Simulation summary

With GGA-PBE, we obtain for Ca$_{2}$Pd$_{2}$Cd (Immm) a formation energy of -0.7 eV per atom.